Simulation summary

r²SCAN run on CaCuSb [P63/mmc] finished: density of states within about 0.2 eV of the Fermi level = 0.126 states/eV per atom
GGA-PBEsol run on ThSe, (110) film, about 10 Å thick, with La for the outermost Th finished: density of states within about 0.2 eV of the Fermi level = 0.737 states/eV per atom